According to HSE06+TS (on r2SCAN+rVV10's structures), WPo3O9 (R-3) (scheme: MBD-FI, parts: layers) has an exfoliation energy per unit area (HSE06+TS-vdW) of 50.5 meV/Å^2.